Calculated properties

Task: estimate the r²SCAN result for Li2Sr2MnN4 (Cc).
Answer: formation energy -0.77 eV per atom

Task: estimate the r2SCAN+rVV10 result for CsPbAs (P3m1, #156).
Answer: formation energy -0.47 eV per atom

Task: estimate the r²SCAN result for Mo5Re2C5 (P-6m2, #187).
Answer: formation energy -0.06 eV per atom

Q: What does r²SCAN give for Zr2Cu3Be14 (R-3m, #166)?
A: The formation energy is -0.22 eV per atom.

Q: What does revTPSS give for AuCu3Sn4 (P2/m) (remark: doubtful: it includes the strain energy of another functional's geometry)?
A: The formation energy is -0.11 eV per atom.

Task: estimate the HSE06+D3 result for AgPS3 (C2/m, #12).
Answer: formation energy -0.23 eV per atom

Task: estimate the r²SCAN result for ZrV2C3 (I4/mmm, #139).
Answer: formation energy -0.55 eV per atom

Task: estimate the TPSS result for Hf2ZrC2N (I4mm, #107) (remark: doubtful: it includes the strain energy of another functional's geometry).
Answer: formation energy -1.38 eV per atom

Q: What does vdW-DF3-opt2 give for AuPO4 (C2/c)?
A: The formation energy is -1.39 eV per atom.

Task: estimate the GGA-PBEsol result for Ba2AlGeSi2 (P-6m2, #187).
Answer: formation energy -0.46 eV per atom

Task: estimate the MACE-MPA-0 (machine-learned potential) result for LiNiBC (P4/nmm).
Answer: formation energy 0.38 eV per atom

Q: What does GGA-PBE give for LiPdAl2 (Fm-3m, #225)?
A: The formation energy is -0.63 eV per atom.